{"compound": "distrontium stannate (Sr2SnO4)", "space_group": "P4_2/ncm, #138", "system": "Mn at the Sn position, 1 in 4", "method": "vdW-DF2", "cell spin magnetic moment [μB]": 3.008, "largest atomic spin magnetic moment [μB]": 2.618}
{"compound": "Ba2BiAlS5 (010) surface", "space_group": "Cmc2_1, #36", "system": "terminated by S over Bi, from the bulk band edges", "method": "r2SCAN+rVV10", "surface EA [eV]": 3.25}